Simulation summary

| Crystal | Symmetry | Theory | Result |
|---|---|---|---|
| tetragonal Tl-Ga compound TlGa₂ | I4/mmm | SevenNet-l3i5 (machine-learned potential) | unit cell volume (Z = 2) 141.5 Å³; volume per atom 23.59 Å³ |
| BeZn4SSe4 | R3m | HSE06 | unit cell volume (hexagonal axes, Z = 3) 638.4 Å³ |
| orthorhombic Mg-In-Sn compound MgIn₂Sn | Cmmm | r2SCAN | unit cell volume (8 atoms) 199.3 Å³; volume per atom 24.91 Å³ |
| Ru2Cu7PtAl4 | Amm2 | PBEsol | unit cell volume (28 atoms) 363.6 Å³; volume per atom 12.99 Å³ |
| MgHg2Zn2Te5 | C2221 | PET-OMat-S (machine-learned potential) | unit cell volume 1335 Å³; number of formula units Z 4; volume per atom 33.38 Å³ |
| hexagonal yttrium palladium gallium germanide Y₃Pd₂Ga₃Ge | P6̄2m | r2SCAN | unit cell volume 180.4 Å³; number of atoms in the cell 9; volume per atom 20.05 Å³ |
| corundum-type Mg4Ta2O9 | P-3c1 | MS2 | unit cell volume (Z = 2) 321.0 Å³ |
| rhombohedral iron zirconium oxide FeZrO₃ | R3̄ | PBE+U | unit cell volume (hexagonal axes) 367.5 Å³; number of formula units Z 6 |